Q: What does DFT-r2SCAN give for BaMg₂FeH₈ [P3̄m1] (temperature: 300 K)?
A: The median free path ℓ of the phonons that carry heat is 25 nm, the median speed of heat-carrying phonons is 3.0 km s⁻¹ and the median phonon scattering time for heat-carrying modes is 11 ps.

Q: What does r2SCAN+U give for LuTiO3 [Pnma] (at 600 K)?
A: The median free path ℓ of the phonons that carry heat is 10 nm, the median speed of heat-carrying phonons is 2.6 km s⁻¹ and the median phonon scattering time for heat-carrying modes is 4.2 ps.